Calculated properties

In₆PAs₅ (C222); r2SCAN meta-GGA; cell volume: 672.4 Å³; number of atoms in the cell: 24; volume per atom: 28.01 Å³
titanium tungsten oxide TiW₂O₈ (C2/c); r2SCAN+rVV10; unit cell volume: 513.9 Å³; number of atoms in the cell: 44
rhenium boride Re₅B₆ (P6₃/mmc); r2SCAN meta-GGA; unit-cell volume: 222.9 Å³; number of atoms in the cell: 22
sodium silver indium selenide NaAgIn₂Se₄ (R-3m); r2SCAN+rVV10; unit cell volume (hexagonal axes): 549.1 Å³; number of atoms in the cell: 24; volume per atom: 22.88 Å³
Sc4Sb2PS (Cmmm); r2SCAN meta-GGA; volume of the unit cell: 354.2 Å³; number of formula units Z: 2
BeCdSi₂P₄ (I-42m); r2SCAN meta-GGA; unit cell volume (16 atoms): 299.8 Å³; volume per atom: 18.74 Å³
BiGeTe3 (R-3); r2SCAN+rVV10; volume of the conventional unit cell (hexagonal axes): 1018 Å³; number of atoms in the cell: 30
BiSbO₃(SeO₄) (P-3); r2SCAN+rVV10; conventional cell volume: 301.4 Å³; number of atoms in the cell: 20
niobium tungsten titanium oxide NbWTi₂O₈ (Cm); PET-MAD-S 1.6 (machine-learned potential); cell volume (24 atoms): 298.4 Å³
sodium iron fluoride NaFeF₃ (Pnma); HSE06 hybrid DFT; conventional cell volume (20 atoms): 247.1 Å³; volume per atom: 12.36 Å³
InBSb₂ (P3m1); r2SCAN meta-GGA; unit-cell volume (4 atoms): 104.1 Å³
SrMg₃Si₄O₁₂ (C2); r2SCAN meta-GGA; cell volume V: 445.2 Å³; number of atoms in the cell: 40; volume per atom: 11.13 Å³
Gd2SnO5 (P21/c); r2SCAN+rVV10; volume of the conventional unit cell (32 atoms): 406.1 Å³; volume per atom: 12.69 Å³
LiAt (F-43m); r2SCAN meta-GGA; conventional cell volume: 291.3 Å³; number of formula units Z: 4; volume per atom: 36.41 Å³
tantalum cobalt carbide Ta₃Co₅C₂ (P4/mbm); GGA-PBE; volume of the unit cell: 229.4 Å³; number of atoms in the cell: 20
Zr5Fe2H12 (Cmmm); r2SCAN meta-GGA; unit-cell volume: 331.0 Å³; number of formula units Z: 2